Calculated properties

| formula | symmetry | method | average volume per atom [Å³/atom] |
|---|---|---|---|
| Ba4SSe3 | Cmmm | DFT-r2SCAN | 35.8 |
| strontium beryllium oxide (Sr3BeO4) | Pnma | r2SCAN+rVV10 | 14.7 |